DFT results

Calculations on VWSi₂ (vanadium tungsten silicide) in I4mm with DFT-r2SCAN yield an energy of formation of -0.1 eV per atom.